We ran DFT-r2SCAN on tetragonal MgRuRh₆ (P4/mmm, no. 123) and found that its shear modulus is 135 GPa, its Young's modulus is 340 GPa, its Poisson ratio is 0.26, its density is 11.1 g/cm³, its hydrostatic bulk modulus is 237 GPa and its universal anisotropy index is 0.31. We ran r²SCAN+rVV10 on monoclinic C₇H₄CoO₂S (C2/c, no. 15) and found that its hole density of states mass is 6.9 m_e, its effective density of valence states at 300 K is 4.5e+20 per cm³ and its distance to the next valence band of its spin is 0.02 eV. We ran r²SCAN+rVV10 and PBEsol+U on MnSb2N4H8S4 (C2/c) and found that its strongest infrared line is 3421 cm-1, its strongest infrared line's intensity is 1235 km/mol, its total infrared intensity is 7946 km/mol and its highest polar longitudinal frequency is 3427 cm-1. When rhombohedral Na₄La₃CeS₈ (R3̄m, no. 166) (at a temperature of 300 K) is calculated with r²SCAN+rVV10, the median free path (heat carriers) is 22 nm, the median speed (heat carriers) is 2.4 km/s and the median lifetime (heat carriers) is 8.7 ps.